Computed values

Formula  Space group  Functional  Remark  Result
tetragonal rubidium potassium gold phosphide (RbKAu$_4$P$_2$)  I$\bar{4}$  MACE-MPA-0 (machine-learned potential)  -  volume of the conventional unit cell 525.8 Å³; number of formula units Z 2
cupric molybdate-III  -  PET-OMat-S (machine-learned potential)  not the ground state  volume of the conventional unit cell (12 atoms) 141.2 Å³
orthorhombic VIr  -  r2SCAN  -  volume of the conventional unit cell (Z = 4) 108.7 Å³
ScNiMg  P-62m  optPBE-vdW  -  volume of the conventional unit cell 160.0 Å³; number of formula units Z 3
tetragonal Sc-Al-Sn compound Sc$_6$AlSn  P4/mmm  PBEsol  -  volume of the conventional unit cell 171.4 Å³; number of formula units Z 1
CaPtGa2O5  P21/m  r2SCAN  -  volume of the conventional unit cell 204.1 Å³; number of formula units Z 2
hexagonal Ti$_6$BSb$_2$  P$\bar{6}$2m  r2SCAN  -  volume of the conventional unit cell (Z = 1) 150.5 Å³
filled skutterudite PrFe$_4$P$_{12}$  -  revTPSS  -  volume of the conventional unit cell (Z = 2) 464.1 Å³
hexagonal lanthanum palladium telluride (LaPdTe)  P$\bar{6}$m2  r2SCAN+rVV10  -  volume of the conventional unit cell (Z = 1) 75.51 Å³
trigonal Co-Ni-Ga compound Co$_3$Ni$_4$Ga$_5$  P$\bar{3}$m1  r2SCAN  -  volume of the conventional unit cell 141.8 Å³; number of atoms in the cell 12
IrZn2Sb  P21/c  r2SCAN+rVV10  -  volume of the conventional unit cell (16 atoms) 286.6 Å³
monoclinic Ga$_3$P$_2$Sb  Cm  PBEsol  -  volume of the conventional unit cell (24 atoms) 545.0 Å³
antifluorite dilithium telluride  -  MACE-MPA-0 (machine-learned potential)  -  volume of the conventional unit cell (Z = 4) 276.6 Å³
monoclinic Hf-Bi compound Hf$_2$Bi  C2/m  r2SCAN+rVV10  -  volume of the conventional unit cell 562.6 Å³; number of atoms in the cell 24
tetragonal Ta-Ni-Al compound TaNi$_2$Al$_5$  I4/mmm  HISS  -  volume of the conventional unit cell (16 atoms) 218.2 Å³
Si2N2O  Cmc21  PBE  -  volume of the conventional unit cell 243.7 Å³; number of formula units Z 4